First-principles data

[DFT (r2SCAN)] Ca2Ir2GeSi (P4mm): colour CIELAB (L*) = 74, colour CIELAB (a*) = 0.00, colour CIELAB (b*) = 9, colour CIELAB (C*) = 9
[DFT (r2SCAN)] Sn2Ni3Ca2 (#51): states at the Fermi level = 0.56 per eV per atom